Compound, Space group, Case, Method, Median group velocity of heat-carrying phonons along the direction of lowest thermal conductivity [km/s], τ_median of heat carriers along the axis of smallest κ [ps]
Sr3Si2B6O16, P-1, at 300 K, DFT (r2SCAN), 2.2, 9.8